non-crystalline Sb$_{19}$Ge$_{16}$Se$_{43}$Te$_{22}$ / r²SCAN+rVV10 (remark: a learned potential made the glass; its conductivities tend to be high) / k$_{min}$(300 K) in the Cahill-Pohl model: 0.24 W/m-K / κ$_{min}$ (Cahill-Pohl, high-T limit): 0.25 W/m-K / longitudinal sound velocity v$_{l}$: 2.17 km/s / shear-wave velocity V$_{S}$: 1.16 km/s